crystal	space group	functional	result
C9H16ClNO5	P-1	r2SCAN+rVV10	shortest H–O distance 0.97 angstrom; shortest H–N distance 1.03 angstrom; shortest C–H distance 1.08 angstrom; shortest C–O distance 1.22 angstrom; closest C–C contact distance 1.39 angstrom; shortest H–Cl distance 2.15 angstrom
scandium disilicide	I4_1/amd	DFT (r2SCAN)	closest Si–Si contact distance 2.36 angstrom; shortest Sc–Si distance 2.73 angstrom
Au6 Mg1 Y1	C2/m	DFT (r2SCAN)	shortest Mg–Au distance 2.85 angstrom; closest Au–Au contact distance 2.89 angstrom; shortest Y–Au distance 2.98 angstrom
In3 Ir2 La3	P-62m	DFT (r2SCAN)	shortest Ir–In distance 3.02 angstrom; shortest La–Ir distance 3.06 angstrom
Al2 Ir1 La1	R-3m	DFT (r2SCAN)	shortest Ir–Al distance 2.52 angstrom; shortest La–Al distance 3.27 angstrom
NASICON-type CaHf4(PO4)6	-	DFT (r2SCAN)	shortest P–O distance 1.52 angstrom; shortest Hf–O distance 2.01 angstrom; shortest Ca–O distance 2.45 angstrom
CrNiRh4Ga2	P4/mmm	DFT (r2SCAN)	shortest Ni–Rh distance 2.58 angstrom; shortest Rh–Ga distance 2.58 angstrom; shortest Cr–Rh distance 2.59 angstrom
Al2 Zn3 Zr3	Cmcm	DFT (r2SCAN)	closest Zn–Zn contact distance 2.43 angstrom; shortest Zn–Al distance 2.46 angstrom; shortest Zr–Zn distance 2.79 angstrom
Be1 C1 N2	Cm	r2SCAN+rVV10	shortest C–N distance 1.29 angstrom; shortest Be–N distance 1.53 angstrom
CaB12	Fm-3m	DFT (r2SCAN)	closest B–B contact distance 1.74 angstrom; shortest Ca–B distance 2.79 angstrom
Ga1 H2 O10 P3	P2_1/c	DFT (r2SCAN)	shortest H–O distance 0.98 angstrom; shortest P–O distance 1.49 angstrom; shortest Ga–O distance 1.90 angstrom
Cl5 Cs2 Ge1 Li1	Cmc2_1	r2SCAN+rVV10	shortest Li–Cl distance 2.28 angstrom; shortest Ge–Cl distance 2.39 angstrom; shortest Cs–Cl distance 3.32 angstrom
B2 Cs2 S7	C2/c	r2SCAN+rVV10	shortest B–S distance 1.90 angstrom; shortest Cs–S distance 3.45 angstrom
AgGa3Sn	P21/m	DFT (r2SCAN)	closest Ga–Ga contact distance 2.54 angstrom; shortest Ag–Ga distance 2.73 angstrom; shortest Ga–Sn distance 2.75 angstrom
Al1 Pd4 Sn1 Y2	P-3m1	DFT (r2SCAN)	shortest Pd–Al distance 2.66 angstrom; shortest Pd–Sn distance 2.70 angstrom; shortest Y–Pd distance 2.92 angstrom
Pb1 S4 Yb2	Pnma	r2SCAN+rVV10	closest S–S contact distance 2.28 angstrom; shortest Yb–S distance 2.65 angstrom; shortest Pb–S distance 2.73 angstrom
B2 Eu1 La2 N4	Immm	DFT (r2SCAN)	shortest B–N distance 1.46 angstrom; shortest La–N distance 2.53 angstrom; shortest Eu–N distance 2.72 angstrom
CrNb2Se6	P-1	r2SCAN+rVV10	shortest Nb–Se distance 2.45 angstrom; shortest Cr–Se distance 2.49 angstrom
MgPdAgGe	F-43m	DFT (r2SCAN)	shortest Mg–Ag distance 2.76 angstrom; shortest Mg–Pd distance 2.76 angstrom; shortest Pd–Ge distance 2.76 angstrom
CaCoGa5	P4/mmm	DFT (r2SCAN)	shortest Co–Ga distance 2.46 angstrom; shortest Ca–Ga distance 2.97 angstrom
Na3LiRuO5	P-1	DFT (r2SCAN)	shortest Ru–O distance 1.83 angstrom; shortest Li–O distance 1.98 angstrom; shortest Na–O distance 2.25 angstrom
Ac1 Fe1 I1 O6	P312	DFT (r2SCAN)	shortest I–O distance 1.96 angstrom; shortest Fe–O distance 2.04 angstrom; shortest Ac–O distance 2.54 angstrom
Cr1 F6 Ru1	R-3	r2SCAN+U	shortest Cr–F distance 1.92 angstrom; shortest Ru–F distance 1.99 angstrom
TlHg2Br5	Cmcm	r2SCAN+rVV10	shortest Hg–Br distance 2.53 angstrom; shortest Tl–Br distance 3.10 angstrom